DFT results

FeRhAs4 (space group P2/m, monoclinic) by r²SCAN → unit cell volume (6 atoms) 97.92 Å³
AlN (space group F-43m, cubic) by GGA-PBE → unit cell volume 85.25 Å³, number of atoms in the cell 8, volume per atom 10.66 Å³
HfNb2Ir (space group F-43m, cubic) by r²SCAN → unit cell volume 276.8 Å³, number of atoms in the cell 16
SrBi2O6 (space group P-31m, trigonal) by PET-MAD-S 1.6 (machine-learned potential) → unit cell volume (9 atoms) 144.1 Å³, volume per atom 16.02 Å³
CaPtPb (space group Pnma) by r²SCAN → unit cell volume (Z = 4) 283.1 Å³, volume per atom 23.59 Å³
Ta4Mo3Ir (space group Im-3m, cubic) by r²SCAN → unit cell volume 263.0 Å³, number of formula units Z 2
LaThAl3 (space group Cmcm) by r²SCAN → unit cell volume (Z = 4) 525.0 Å³, volume per atom 26.25 Å³
Sr2FeTaO6 (space group P4/mmm, tetragonal) by r²SCAN → unit cell volume (10 atoms) 127.1 Å³, volume per atom 12.71 Å³